Simulation summary

Zn2Sn3O8 (C2/m)
functional: r2SCAN
dE_g/dP: 32.7 meV/GPa
calculated V(dE_g/dV): -4.21 eV
calculated aV (lowest direct gap): -4.21 eV
bulk modulus: 129 GPa

Cs4HfSe4 (I-42m)
functional: r2SCAN+rVV10
dE_g/dP: -35.8 meV/GPa
calculated V(dE_g/dV): 0.63 eV
calculated aV (lowest direct gap): 0.63 eV
bulk modulus: 17.5 GPa

Ag1 O5 Se1 V1 (Pbcm, No. 57)
functional: r2SCAN
dE_g/dP: -90.4 meV/GPa
calculated V(dE_g/dV): 3.88 eV
calculated aV (lowest direct gap): 3.89 eV
bulk modulus: 42.9 GPa

Ag1 F8 Ga1 Sr2 (C2/m, No. 12)
functional: r2SCAN
dE_g/dP: 15.7 meV/GPa
calculated V(dE_g/dV): -0.79 eV
calculated aV (lowest direct gap): -0.91 eV
bulk modulus: 50.4 GPa

C1 Cl1 La2 N3 (Cmmm, No. 65)
functional: r2SCAN
dE_g/dP: 1.8 meV/GPa
calculated V(dE_g/dV): -0.14 eV
calculated aV (lowest direct gap): -0.82 eV
bulk modulus: 77.3 GPa

As1 Ba2 Cu1 O1 (P2₁/m, No. 11)
functional: r2SCAN+rVV10
dE_g/dP: -11.4 meV/GPa
calculated V(dE_g/dV): 0.64 eV
calculated aV (lowest direct gap): 0.64 eV
bulk modulus: 55.8 GPa

Ca1 H6 Ir1 Na1 (F4̄3m, No. 216)
functional: r2SCAN
dE_g/dP: 17.7 meV/GPa
calculated V(dE_g/dV): -0.83 eV
calculated aV (lowest direct gap): -0.88 eV
bulk modulus: 47.1 GPa

RbSm2CuS4 (Cmcm)
functional: r2SCAN
remark: 4f levels left out
dE_g/dP: -41.7 meV/GPa
calculated V(dE_g/dV): 2.31 eV
calculated aV (lowest direct gap): 1.86 eV
bulk modulus: 55.3 GPa

Al2 O12 Se4 Zn1 (Pc, No. 7)
functional: r2SCAN
dE_g/dP: -4.1 meV/GPa
calculated V(dE_g/dV): 0.28 eV
calculated aV (lowest direct gap): 0.63 eV
bulk modulus: 68.9 GPa

MgSc2Se4 (I-42d)
functional: r2SCAN
dE_g/dP: -13.3 meV/GPa
calculated V(dE_g/dV): 0.71 eV
bulk modulus: 53.8 GPa

Cl5 Cs2 O1 Rh1 (Cmcm, No. 63)
functional: r2SCAN+rVV10
dE_g/dP: -26.0 meV/GPa
calculated V(dE_g/dV): 0.49 eV
calculated aV (lowest direct gap): 0.46 eV
log-log slope of magnetic moment versus volume: 0.08
bulk modulus: 18.8 GPa

AgNiF3 (R-3c)
functional: r2SCAN+U
dE_g/dP: 8.5 meV/GPa
calculated V(dE_g/dV): -0.87 eV
calculated aV (lowest direct gap): -0.80 eV
log-log slope of magnetic moment versus volume: 0.05
bulk modulus: 101 GPa

C₂₆H₂₀B₂Cl₂N₄O₄ (P1̄, No. 2)
functional: r2SCAN+rVV10
dE_g/dP: -73.9 meV/GPa
calculated V(dE_g/dV): 0.91 eV
calculated aV (lowest direct gap): 0.93 eV
bulk modulus: 12.3 GPa

O8 P2 Ti1 Y1 (C2, No. 5)
functional: r2SCAN+U
dE_g/dP: 4.7 meV/GPa
calculated V(dE_g/dV): -0.31 eV
calculated aV (lowest direct gap): 0.60 eV
log-log slope of magnetic moment versus volume: 0.11
bulk modulus: 66.2 GPa

H14 N6 Na2 Ni1 (I4/m, No. 87)
functional: r2SCAN+rVV10
dE_g/dP: 246 meV/GPa
calculated V(dE_g/dV): -3.22 eV
calculated aV (lowest direct gap): -3.22 eV
bulk modulus: 13.1 GPa

Au1 Ga1 Se2 (P4₂/m, No. 84)
functional: r2SCAN+rVV10
dE_g/dP: -248 meV/GPa
calculated V(dE_g/dV): 3.65 eV
calculated aV (lowest direct gap): 1.76 eV
bulk modulus: 14.7 GPa